DFT results

- CdZnSeTe in R3m: PET-OMat-S (machine-learned potential) cell volume (hexagonal axes) 356.4 Å³, number of formula units Z 3
- LaSeO3F in P21/m: PBEsol cell volume V 229.4 Å³, number of formula units Z 2
- tetragonal hafnium dioxide (HfO2) in No. 137: WC conventional cell volume 65.29 Å³, number of atoms in the cell 6, volume per atom 10.88 Å³
- orthorhombic Nb2S3Te in No. 44: PBE+D3(BJ) unit cell volume 494.4 Å³, number of formula units Z 4, volume per atom 20.60 Å³
- rock-salt caesium hydride: PBE unit cell volume 265.8 Å³, number of atoms in the cell 8, volume per atom 33.22 Å³
- rhombohedral Ag3AuS2 in No. 166: HSE06 cell volume V (hexagonal axes, 18 atoms) 472.7 Å³, volume per atom 26.26 Å³
- Hf3Ge2 in P4/mbm: MACE-MPA-0 (machine-learned potential) volume of the unit cell 186.8 Å³, number of atoms in the cell 10
- cubic TiNiSi in No. 216: PET-OMat-S (machine-learned potential) unit cell volume 173.4 Å³, number of atoms in the cell 12, volume per atom 14.45 Å³